First-principles data

At the LDA level, AgAlCl3Br (space group No. 1) shows a volume of the conventional unit cell (Z = 1) of 153.7 Å³. According to HSE12s, FeRh2Sb (space group I4/mmm) has a cell volume V (Z = 2) of 119.6 Å³. At the GGA-PBEsol level, TiAuAl (space group F-43m) shows a cell volume V of 220.3 Å³, a number of formula units Z of 4 and a volume per atom of 18.36 Å³. According to rigid-ion Morse (force field), SnSiO4 (space group No. 3) has a unit cell volume of 265.7 Å³ and a number of formula units Z of 3. At the GGA-PBEsol level, Zn2GaSn (space group No. 51) shows a unit-cell volume of 146.9 Å³ and a number of formula units Z of 2. According to MACE-MPA-0 (machine-learned potential), Zr2PtPd (space group P21/m) has a volume of the conventional unit cell (8 atoms) of 154.5 Å³. At the GGA-PBEsol level, BaNiGe (space group No. 62) shows a unit cell volume of 289.1 Å³, a number of formula units Z of 4 and a volume per atom of 24.09 Å³. At the r²SCAN level, Tl2OsF6 (space group P-3m1) shows a unit cell volume (9 atoms) of 148.3 Å³. At the WC level, ordered Ga0.5In0.5N (space group No. 156) shows a unit cell volume of 54.64 Å³ and a number of atoms in the cell of 4. According to GGA-PBEsol, Ti2NbAu (space group No. 225) has a cell volume (Z = 4) of 258.2 Å³. According to rev-vdW-DF2, Sn2GeSe6 (space group No. 162) has a conventional cell volume (Z = 1) of 227.3 Å³ and a volume per atom of 25.25 Å³. According to AM05, RuZn6 (space group No. 225) has a unit cell volume (28 atoms) of 412.4 Å³. According to r2SCAN+rVV10, Rb3Y2ZrS6 (space group C2/m) has a conventional cell volume of 616.6 Å³ and a number of atoms in the cell of 24. At the WC level, Bi2CN2O2 (space group No. 164) shows a unit cell volume of 108.2 Å³, a number of formula units Z of 1 and a volume per atom of 15.46 Å³. According to PET-OMat-S (machine-learned potential), W4Ag3 (space group No. 42) has a cell volume of 468.4 Å³ and a number of formula units Z of 4. At the r²SCAN level, Au (space group No. 225) shows a unit cell volume (4 atoms) of 70.20 Å³. At the rev-vdW-DF2 level, MoSn2S2Se4 (space group No. 164) shows a cell volume V (Z = 1) of 207.5 Å³. At the HSEsol level, tetragonal TlInTe2 (space group I4/mcm) shows a volume of the unit cell of 510.6 Å³, a number of atoms in the cell of 16 and a volume per atom of 31.91 Å³. According to GGA-PBE, CsCl-type PbTe has a unit cell volume of 63.73 Å³ and a number of formula units Z of 1. At the r2SCAN+D4 level, schiavinatoite (NbBO4) shows a volume of the conventional unit cell (24 atoms) of 211.9 Å³. At the GGA-PBEsol level, ThRh4B4 (space group No. 137) shows a volume of the conventional unit cell (Z = 2) of 212.9 Å³. According to r2SCAN+U, Ba2CuMoO6 (space group No. 139) has a cell volume of 267.8 Å³, a number of atoms in the cell of 20 and a volume per atom of 13.39 Å³. According to PET-OMat-S (machine-learned potential), ZrPdSi (space group No. 189) has a volume of the conventional unit cell (9 atoms) of 150.0 Å³. At the PET-MAD-S 1.6 (machine-learned potential) level, Pb2F2ClBr (space group No. 99) shows a unit cell volume of 129.6 Å³ and a number of atoms in the cell of 6. At the MACE-MPA-0+D3(BJ) (machine-learned potential) level, Li3PSeS3 (space group No. 39) shows a unit cell volume (Z = 4) of 615.2 Å³. At the r²SCAN level, Y2IrCoZn (space group No. 44) shows a conventional cell volume (Z = 2) of 191.4 Å³. According to PET-OMAD-S (machine-learned potential), Sc2PC2 (space group I4/mmm) has a unit cell volume (Z = 2) of 123.2 Å³. According to GGA-PBEsol, SrMgGa2 (space group No. 225) has a unit cell volume of 364.9 Å³ and a number of formula units Z of 4. At the SOGGA level, K4CuAgSb2 (space group No. 12) shows a unit cell volume (16 atoms) of 511.8 Å³. At the r2SCAN-L level, LaPdP (space group No. 187) shows a unit cell volume (3 atoms) of 63.67 Å³. At the GGA-PBEsol level, Fe6GaSi (space group No. 187) shows a unit cell volume of 89.59 Å³ and a number of atoms in the cell of 8. According to MACE-MPA-0 (machine-learned potential), FePd3Ag (space group No. 63) has a volume of the conventional unit cell (Z = 4) of 306.3 Å³.